First-principles data

compound	symmetry	method	result
rhombohedral Nb6Ni7	R-3m	DFT (r2SCAN)	E_above_hull 17 meV atom⁻¹; energy of cohesion 5.69 eV per atom; DOS at the Fermi level 0.80 per eV per atom; unrenormalized Sommerfeld coefficient γ_0 24.6 mJ/(mol K²); volumetric mass density 9.02 g/cm³
tetragonal Sr2FeTcO6	I4/m	r²SCAN+U	E_above_hull 0.0 meV atom⁻¹; DOS at the Fermi level 0.30 per eV per atom; unrenormalized Sommerfeld coefficient γ_0 7.2 mJ/(mol K²); volumetric mass density 5.82 g/cm³
tetragonal Sc2RuRh	P4/mmm	DFT (r2SCAN)	E_above_hull 0.0 meV atom⁻¹; energy of cohesion 5.80 eV per atom; DOS at the Fermi level 0.49 per eV per atom; unrenormalized Sommerfeld coefficient γ_0 4.60 mJ/(mol K²); volumetric mass density 7.45 g/cm³
tetragonal Y2CoPdC	P4/mmm	DFT (r2SCAN)	E_above_hull 21 meV atom⁻¹; energy of cohesion 5.51 eV per atom; DOS at the Fermi level 0.33 per eV per atom; unrenormalized Sommerfeld coefficient γ_0 3.95 mJ/(mol K²); volumetric mass density 6.65 g/cm³
tetragonal ZrAu2	I4/mmm	DFT (r2SCAN)	E_above_hull 0.0 meV atom⁻¹; energy of cohesion 4.82 eV per atom; DOS at the Fermi level 0.34 per eV per atom; unrenormalized Sommerfeld coefficient γ_0 2.40 mJ/(mol K²); volumetric mass density 14.32 g/cm³; DFT+SOC formation energy -0.668 eV per atom
orthorhombic Y2Mg3Co2	Cmmm	DFT (r2SCAN)	E_above_hull 28 meV atom⁻¹; energy of cohesion 3.35 eV per atom; DOS at the Fermi level 0.42 per eV per atom; unrenormalized Sommerfeld coefficient γ_0 6.86 mJ/(mol K²); volumetric mass density 3.93 g/cm³
hexagonal Zr5CAs3	P63/mcm	DFT (r2SCAN)	E_above_hull 56 meV atom⁻¹; energy of cohesion 6.11 eV per atom; DOS at the Fermi level 0.56 per eV per atom; unrenormalized Sommerfeld coefficient γ_0 11.88 mJ/(mol K²); volumetric mass density 7.34 g/cm³
monoclinic Mg2Pd4Cu3	C2/m	DFT (r2SCAN)	E_above_hull 58 meV atom⁻¹; energy of cohesion 3.87 eV per atom; DOS at the Fermi level 0.28 per eV per atom; unrenormalized Sommerfeld coefficient γ_0 5.94 mJ/(mol K²); volumetric mass density 8.70 g/cm³
monoclinic La3CoPt	P21/c	DFT (r2SCAN)	E_above_hull 95 meV atom⁻¹; energy of cohesion 4.93 eV per atom; DOS at the Fermi level 0.75 per eV per atom; unrenormalized Sommerfeld coefficient γ_0 8.85 mJ/(mol K²); volumetric mass density 8.47 g/cm³; DFT+SOC formation energy -0.477 eV per atom
Yb2RuB6	Pbam	DFT (r2SCAN)	E_above_hull 0.0 meV atom⁻¹; energy of cohesion 5.92 eV per atom; DOS at the Fermi level 0.77 per eV per atom; unrenormalized Sommerfeld coefficient γ_0 16.38 mJ/(mol K²); volumetric mass density 9.14 g/cm³; DFT+SOC formation energy -0.669 eV per atom
Cr2Co3Ir3	Pm	DFT (r2SCAN)	E_above_hull 64 meV atom⁻¹; energy of cohesion 5.41 eV per atom; DOS at the Fermi level 0.61 per eV per atom; unrenormalized Sommerfeld coefficient γ_0 11.52 mJ/(mol K²); volumetric mass density 14 g/cm³; DFT+SOC formation energy -0.093 eV per atom
orthorhombic CuAu8In2	Immm	DFT (r2SCAN)	E_above_hull 14 meV atom⁻¹; energy of cohesion 3.38 eV per atom; DOS at the Fermi level 0.31 per eV per atom; unrenormalized Sommerfeld coefficient γ_0 8.0 mJ/(mol K²); volumetric mass density 15.26 g/cm³; DFT+SOC formation energy -0.106 eV per atom
orthorhombic Li2CaSi	Pmmn	DFT (r2SCAN)	E_above_hull 0.0 meV atom⁻¹; energy of cohesion 2.86 eV per atom; DOS at the Fermi level 0.11 per eV per atom; unrenormalized Sommerfeld coefficient γ_0 1.04 mJ/(mol K²); volumetric mass density 1.64 g/cm³
tetragonal Ti2Ni9Ru	P4/mmm	DFT (r2SCAN)	E_above_hull 75 meV atom⁻¹; energy of cohesion 5.03 eV per atom; DOS at the Fermi level 0.38 per eV per atom; unrenormalized Sommerfeld coefficient γ_0 10.9 mJ/(mol K²); volumetric mass density 8.74 g/cm³
orthorhombic Fe2Ni3Al	Cmmm	DFT (r2SCAN)	E_above_hull 51 meV atom⁻¹; energy of cohesion 4.73 eV per atom; DOS at the Fermi level 0.51 per eV per atom; unrenormalized Sommerfeld coefficient γ_0 7.26 mJ/(mol K²); volumetric mass density 7.60 g/cm³
LaZn2Ga2	I4/mmm	DFT (r2SCAN)	E_above_hull 38 meV atom⁻¹; energy of cohesion 3.06 eV per atom; DOS at the Fermi level 0.32 per eV per atom; unrenormalized Sommerfeld coefficient γ_0 3.75 mJ/(mol K²); volumetric mass density 6.96 g/cm³
FeCuP	P4/nmm	DFT (r2SCAN)	E_above_hull 114 meV atom⁻¹; energy of cohesion 4.17 eV per atom; DOS at the Fermi level 0.20 per eV per atom; unrenormalized Sommerfeld coefficient γ_0 1.38 mJ/(mol K²); volumetric mass density 6.92 g/cm³
orthorhombic InV2O5	Cmcm	DFT (r2SCAN)	E_above_hull 59 meV atom⁻¹; energy of cohesion 5.60 eV per atom; DOS at the Fermi level 0.20 per eV per atom; unrenormalized Sommerfeld coefficient γ_0 3.84 mJ/(mol K²); volumetric mass density 5.10 g/cm³
orthorhombic YPd2Ge	Pnma	DFT (r2SCAN)	E_above_hull 0.0 meV atom⁻¹; energy of cohesion 4.99 eV per atom; DOS at the Fermi level 0.34 per eV per atom; unrenormalized Sommerfeld coefficient γ_0 3.16 mJ/(mol K²); volumetric mass density 8.53 g/cm³
orthorhombic CaLaPt2	Amm2	DFT (r2SCAN)	E_above_hull 0.0 meV atom⁻¹; energy of cohesion 5.49 eV per atom; DOS at the Fermi level 0.48 per eV per atom; unrenormalized Sommerfeld coefficient γ_0 4.48 mJ/(mol K²); volumetric mass density 9.83 g/cm³; DFT+SOC formation energy -1.096 eV per atom
cubic LiRhAl2	Fm-3m	DFT (r2SCAN)	E_above_hull 0.0 meV atom⁻¹; energy of cohesion 4.29 eV per atom; DOS at the Fermi level 0.35 per eV per atom; unrenormalized Sommerfeld coefficient γ_0 3.28 mJ/(mol K²); volumetric mass density 5.05 g/cm³
orthorhombic Sr5Zn6	Cmmm	DFT (r2SCAN)	E_above_hull 6 meV atom⁻¹; energy of cohesion 1.83 eV per atom; DOS at the Fermi level 0.84 per eV per atom; unrenormalized Sommerfeld coefficient γ_0 21.8 mJ/(mol K²); volumetric mass density 4.22 g/cm³
tetragonal Ti5ZnIn4	P4/mmm	DFT (r2SCAN)	E_above_hull 15 meV atom⁻¹; energy of cohesion 3.71 eV per atom; DOS at the Fermi level 0.51 per eV per atom; unrenormalized Sommerfeld coefficient γ_0 11.9 mJ/(mol K²); volumetric mass density 6.92 g/cm³
trigonal ScZrSnC	P-3m1	DFT (r2SCAN)	E_above_hull 23 meV atom⁻¹; energy of cohesion 5.98 eV per atom; DOS at the Fermi level 0.48 per eV per atom; unrenormalized Sommerfeld coefficient γ_0 4.56 mJ/(mol K²); volumetric mass density 6.10 g/cm³; DFT+SOC formation energy -0.835 eV per atom